| Formula | Space group | Functional | Dimensionless Fröhlich hole–LO-phonon coupling strength | Electron polaron coupling constant α |
|---|---|---|---|---|
| InGeS3 | P-31m | r2SCAN | 1.8 | 0.61 |
| Ruddlesden-Popper Sr2TiO4 | I4/mmm | r2SCAN | 3.6 | 2.6 |